crystal & functional & estimated depth of the Ce³⁺ 5d level below the conduction band edge [eV] \\
\hline
Al$_5$La$_3$O$_{12}$ garnet & r2SCAN+U, at the ground state's structure & 0.24 \\